Computed values

Ga6Al2S9 (P3m1) by r²SCAN+rVV10 → computed band gap 1.31 eV
Ge2ICl7 (R3, No. 146) by HSE06 → computed band gap 3.86 eV